{"formula": "Pd₈Te₂Tl", "sg": "C2/m", "xc": "DFT-r2SCAN", "cell volume (22 atoms) [Å³]": 381.3}
{"formula": "CuPt-type As₂GaIn", "xc": "DFT-r2SCAN", "cell volume (hexagonal axes, 12 atoms) [Å³]": 307.3, "volume per atom [Å³]": 25.61}
{"formula": "AlPRb", "sg": "C2/m", "xc": "PET-MAD-S 1.6 (machine-learned potential)", "cell volume [Å³]": 312.1, "number of formula units Z": 4}
{"formula": "Sc5NiPb3", "sg": "P63/mcm", "xc": "DFT-r2SCAN", "cell volume [Å³]": 402.3, "number of formula units Z": 2}
{"formula": "La₂NbO₈Ta", "sg": "P1̄", "xc": "DFT-r2SCAN", "cell volume (24 atoms) [Å³]": 330.8}
{"formula": "NaPoSe₂", "sg": "I4₁/amd", "xc": "PET-MAD-S 1.6 (machine-learned potential)", "cell volume [Å³]": 432.7, "number of atoms in the cell": 16, "volume per atom [Å³]": 27.04}
{"formula": "GaAsO4", "sg": "I-4", "xc": "DFT-r2SCAN", "cell volume (12 atoms) [Å³]": 194.2}
{"formula": "B3 beryllium telluride", "xc": "DFT-PBEsol", "cell volume (8 atoms) [Å³]": 176.7, "volume per atom [Å³]": 22.09}
{"formula": "AlIn₆Zr", "sg": "P4/mmm", "xc": "PET-MAD-S 1.6 (machine-learned potential)", "cell volume [Å³]": 180.1, "number of formula units Z": 1}
{"formula": "Ag₆Sn₂Zn", "sg": "Immm", "xc": "PET-OMat-S (machine-learned potential)", "cell volume (Z = 2) [Å³]": 359.4}
{"formula": "Cd2HfO4", "sg": "C2/m", "xc": "DFT-PBEsol", "cell volume (14 atoms) [Å³]": 188.3}
{"formula": "Pb₄SSe₃", "sg": "P4/mmm", "xc": "DFT-PBEsol", "cell volume [Å³]": 220.0, "number of formula units Z": 1}
{"formula": "YGaP2", "sg": "P-4m2", "xc": "DFT-r2SCAN", "cell volume (4 atoms) [Å³]": 102.7}
{"formula": "LaRuPb", "sg": "P4/nmm", "xc": "DFT-HSE06", "cell volume [Å³]": 155.9, "number of formula units Z": 2, "volume per atom [Å³]": 25.98}
{"formula": "BiScZn", "sg": "P4/nmm", "xc": "vdW-DF2", "cell volume (Z = 2) [Å³]": 161.3, "volume per atom [Å³]": 26.88}
{"formula": "Cd2CuZnO4", "sg": "P-42m", "xc": "DFT-HSE06", "cell volume (8 atoms) [Å³]": 108.2}